Computed values

HSE06 hybrid DFT predicts that Hf3 O2 Te2 Zr1 (#156) has a unit cell volume of 139.7 Å³ and a number of atoms in the cell of 8. PET-OMat-S+D3(BJ) (machine-learned potential) predicts that B2 P1 Sb1 (#160) has a cell volume (hexagonal axes) of 350.4 Å³, a number of atoms in the cell of 24 and a volume per atom of 14.60 Å³. PET-OMAD-S (machine-learned potential) gives Mg4SSeTe2 (P4/mmm) a unit cell volume of 180.0 Å³ and a number of formula units Z of 1. HSEsol predicts that F2 Pb1 (#225) has a cell volume V of 202.9 Å³, a number of atoms in the cell of 12 and a volume per atom of 16.91 Å³. GFN1-xTB (tight binding) gives Ag4 I5 Na1 (#12) a cell volume V (20 atoms) of 584.1 Å³. r²SCAN+U predicts that Ca2 Cr5 O10 (#2) has a volume of the conventional unit cell of 202.6 Å³ and a number of atoms in the cell of 17. rMS-RPBEl gives As3 Sc5 Se3 (#25) a unit cell volume (11 atoms) of 344.9 Å³. r2SCAN meta-GGA predicts that C2 Co1 Ti4 (#63) has a unit cell volume (28 atoms) of 343.6 Å³. DFT (PBE) predicts that Ba2 Ca1 O6 W1 (#87) has a unit cell volume of 304.0 Å³ and a number of atoms in the cell of 20. r2SCAN meta-GGA gives Al3 Co1 Nb2 (#53) a unit cell volume (12 atoms) of 177.7 Å³ and a volume per atom of 14.81 Å³. r2SCAN meta-GGA gives La5 Rh3 (#2) a cell volume (Z = 2) of 457.4 Å³. B3LYP gives B15 Cu16 In1 S32 (#81) a cell volume V (64 atoms) of 974.7 Å³. MACE-MPA-0 (machine-learned potential) gives C1 N5 Si3 Ti3 (#156) a unit cell volume of 125.0 Å³ and a number of atoms in the cell of 12. r2SCAN meta-GGA predicts that C1 Ru3 Sn1 (#221) has a cell volume V of 67.25 Å³ and a number of atoms in the cell of 5. r²SCAN+rVV10 gives B1 Be2 Cu1 S4 (#82) a cell volume V of 227.4 Å³ and a number of formula units Z of 2. r²SCAN+rVV10 gives Ba1 Cl6 Cs1 La1 (#163) a unit-cell volume (18 atoms) of 705.2 Å³ and a volume per atom of 39.18 Å³. r2SCAN meta-GGA gives As1 Cu3 (#59) a volume of the conventional unit cell of 102.6 Å³ and a number of formula units Z of 2. r²SCAN+rVV10 predicts that Bi1 Cu2 Pd1 (#143) has a conventional cell volume (Z = 20) of 1353 Å³. r2SCAN meta-GGA gives As1 Sn1 (#194) a volume of the conventional unit cell (Z = 2) of 96.91 Å³. r2SCAN meta-GGA predicts that rutile GeO2 has a unit-cell volume of 55.86 Å³, a number of formula units Z of 2 and a volume per atom of 9.310 Å³. DFT-LDA predicts that F2 Sn1 (#225) has a volume of the conventional unit cell of 186.7 Å³, a number of atoms in the cell of 12 and a volume per atom of 15.56 Å³. r²SCAN+rVV10 gives Nd1 Rb1 Te2 (#166) a volume of the unit cell (hexagonal axes) of 466.2 Å³ and a number of atoms in the cell of 12. r2SCAN meta-GGA predicts that Tm2NpN4 (Pbam) has a conventional cell volume (14 atoms) of 187.9 Å³. PW91 gives InBN2 (P3m1) a cell volume (Z = 1) of 43.50 Å³ and a volume per atom of 10.88 Å³. r2SCAN meta-GGA gives La2MoO6 (P21/c) a unit cell volume of 270.0 Å³ and a number of formula units Z of 2. MACE-MPA-0 (machine-learned potential) predicts that hexagonal NbSi2 has a unit cell volume of 132.1 Å³, a number of atoms in the cell of 9 and a volume per atom of 14.68 Å³. r²SCAN+rVV10 gives C8H12CaN2O8 (#14) a unit-cell volume (62 atoms) of 540.0 Å³ and a volume per atom of 8.710 Å³. DFT (PBEsol) gives C1 Hf7 N6 (#166) a unit cell volume (hexagonal axes, Z = 3) of 481.0 Å³. DFT (PBEsol) predicts that O6 Pb1 Sr1 Te1 (#149) has a volume of the conventional unit cell (Z = 1) of 137.3 Å³ and a volume per atom of 15.25 Å³. rev-vdW-DF2 gives Sr2Bi2IBr (P4/nmm) a unit cell volume of 402.6 Å³ and a number of atoms in the cell of 12. rVV10 gives C18H12N2S2 (#2) a unit cell volume (34 atoms) of 354.0 Å³. DFT-LDA gives Ga2 In1 N2 Sb1 (#156) a cell volume V (6 atoms) of 105.8 Å³.